* Rb2TlMoBr6 (space group Pmmn): r2SCAN+U+rVV10 magnetic moment 0.00 μB/formula unit
* NpRbPo2 (space group No. 166): r2SCAN+rVV10 magnetic moment 0.00 μB/formula unit
* InCo4Fe2Si (space group No. 166): PBEsol (remark: another spin order may be lower) magnetic moment 10.32 μB/formula unit
* HgAl2Se4 (space group Fd-3m): r2SCAN+rVV10 magnetic moment 0.00 μB/formula unit
* W6VO12 (space group No. 146): r2SCAN magnetic moment 3.00 μB/formula unit
* Ni2CrBiO6 (space group No. 40): r2SCAN magnetic moment 0.00 μB/formula unit
* Al20Nb2Ba (space group No. 227): r2SCAN magnetic moment 0.00 μB/formula unit
* CuRh5Fe4 (space group No. 123): r2SCAN magnetic moment 18.41 μB/formula unit
* HgGeN2 (space group No. 33): r2SCAN magnetic moment 0.00 μB/formula unit
* Co3ZrB4 (space group No. 176): PBE magnetic moment 0.00 μB/formula unit
* Ga3CuAs2Se2 (space group No. 115): r2SCAN magnetic moment 0.00 μB/formula unit
* BaVP2O8 (space group C2/c): PBE+U (remark: another spin order may be lower) magnetic moment 1.00 μB/formula unit
* Sn2Ti4N3 (space group No. 164): r2SCAN magnetic moment 0.00 μB/formula unit
* AgDyLa2 (space group No. 139): HSE12 (remark: another spin order may be lower) magnetic moment 5.73 μB/formula unit
* Ag2CuCo7 (space group No. 38): r2SCAN (remark: another spin order may be lower) magnetic moment 12.94 μB/formula unit
* Sr2GeO3 (space group No. 62): r2SCAN magnetic moment 0.00 μB/formula unit